Computed values

Within r²SCAN, Be3(PO4)2·2H2O in C2/c is found to have an E(VB) − E(VB−1) of 0.00 eV.

C11H15ClN4 in P21 was studied in r2SCAN+rVV10, where its E(VB) − E(VB−1) equals 0.00 eV.

sodium arsenide in Fm-3m was studied in r²SCAN, where its E(VB) − E(VB−1) equals 0.00 eV.

Within r²SCAN, Sr<sub>2</sub>CuO<sub>2</sub>F in R-3m is found to have an E(VB) − E(VB−1) of 0.01 eV.

CsTlSnBr6 in P312, trigonal was studied in r2SCAN+rVV10, where its E(VB) − E(VB−1) equals 0.37 eV.

CaBi<sub>2</sub>F<sub>8</sub> in I4/mmm was studied in r²SCAN, where its E(VB) − E(VB−1) equals 0.00 eV.

Sr3(AsO4)2 in R-3m was studied in r²SCAN, where its E(VB) − E(VB−1) equals 0.00 eV.

CsTlInCl3 in C2/m was studied in r2SCAN+rVV10, where its E(VB) − E(VB−1) equals 1.37 eV.

Rb5AuSb2 in R-3m was studied in r2SCAN+rVV10, where its E(VB) − E(VB−1) equals 0.00 eV.

Within r²SCAN, KSeO<sub>2</sub>Cl in P2<sub>1</sub>/m is found to have an E(VB) − E(VB−1) of 0.00 eV.

MgZn<sub>4</sub>(Se<sub>2</sub>O<sub>4</sub>)(Se<sub>2</sub>O<sub>5</sub>)<sub>2</sub>(SeO<sub>3</sub>)<sub>2</sub> in P1 was studied in r²SCAN, where its E(VB) − E(VB−1) equals 1.07 eV.

Within r²SCAN, Cs<sub>3</sub>ClF<sub>6</sub> in Immm is found to have an E(VB) − E(VB−1) of 0.00 eV.

Within r²SCAN, holmium hydride oxide in F-43m is found to have an E(VB) − E(VB−1) of 2.35 eV.

AgIn5Te8 in P-42m was studied in r2SCAN+rVV10, where its E(VB) − E(VB−1) equals 0.00 eV.

Within r²SCAN, CdGaAlS<sub>4</sub> in I-4 is found to have an E(VB) − E(VB−1) of 0.03 eV.

Within r2SCAN+rVV10, ordered K<sub>0.2</sub>Na<sub>0.8</sub>I in Immm is found to have an E(VB) − E(VB−1) of 0.00 eV.